Crystal  Space group  Theory  Remark  Result
monoclinic Hf$_{4}$TiSSe$_{9}$  Cm, No. 8  vdW-DF3-opt1  -  unit cell volume 712.2 Å³; number of atoms in the cell 30
BaSe2  C2/c  WC  -  unit cell volume (Z = 4) 386.8 Å³
rhombohedral Na$_{2}$TaNbO$_{6}$  R3, No. 146  MACE-MPA-0+D3(BJ) (machine-learned potential)  -  unit cell volume (hexagonal axes, 30 atoms) 363.1 Å³
monoclinic Sr$_{2}$ZrSnO$_{6}$  C2/m, No. 12  rigid-ion Morse (force field)  -  unit cell volume (Z = 2) 274.9 Å³
monoclinic C$_{2}$N$_{2}$O$_{6}$S$_{2}$  C2/c, No. 15  r2SCAN+D3(BJ)-ATM  -  unit cell volume (48 atoms) 620.4 Å³
h-magnesium oxide  -  HSE06  -  unit cell volume 44.00 Å³; number of atoms in the cell 4
cubic Ba$_{2}$ZrTiO$_{6}$  Fm-3m, No. 225  rigid-ion Morse (force field)  -  unit cell volume 548.4 Å³; number of formula units Z 4
tetragonal Cs$_{4}$RhO$_{4}$  I4/m, No. 87  r2SCAN  not the ground state  unit cell volume 444.4 Å³; number of formula units Z 2
rutile tungsten dioxide  P4$_{2}$/mnm, No. 136  PBE  -  unit cell volume (6 atoms) 67.43 Å³; volume per atom 11.24 Å³
tetragonal Fe$_{4}$Ni$_{5}$  I4/mmm, No. 139  HSE06  doubtful: it relaxed to a cell whose proportions differ from the given one's by over 8%  unit cell volume (18 atoms) 210.9 Å³; volume per atom 11.72 Å³
tetragonal K$_{2}$Cd$_{6}$Te$_{7}$  P4$_{2}$nm, No. 102  r2SCAN+rVV10  -  unit cell volume 1078 Å³; number of atoms in the cell 30; volume per atom 35.95 Å³
CsYTe2  R-3m  r2SCAN+rVV10  -  unit cell volume (hexagonal axes, 12 atoms) 466.7 Å³; volume per atom 38.89 Å³